DFT results

According to PBE0, ordered In0.25Ga0.75Sb0.75As0.25 (Pm) (remark: doubtful: it includes the strain energy of another functional's geometry) has an energy of mixing ΔE_mix (reference states: InGa3Sb4 and InGa3As4, both in space group Pm) of -7.418 meV atom⁻¹.